First-principles data

We ran HSE06 on H6LuReSr [F-43m] and found that its calculated minimum direct energy gap is 3.05 eV and its calculated energy gap including spin-orbit interaction is 2.89 eV.